First-principles data

compound; space group; theory; magnetic moment [μB per formula unit]
ZnLi2O2; P4_2/nmc; DFT (r2SCAN); 0.00
AlGaY; P-6m2; r²SCAN+rVV10; 0.00